First-principles data

formula; space group; theory; shear modulus [GPa]; tensile modulus [GPa]; negative ratio of transverse to axial strain; crystal density [g/cc]; bulk modulus of elasticity [GPa]; A^U
ordered Ba₀.₅Ca₀.₅Ga₂; Imm2, orthorhombic; r2SCAN meta-GGA; 33.9; 81.5; 0.20; 5.34; 45.2; 0.22